Task: estimate the r²SCAN result for TiNb₃Ru₄ [P4/mmm, No. 123].
Answer: volume 15 Å³ per atom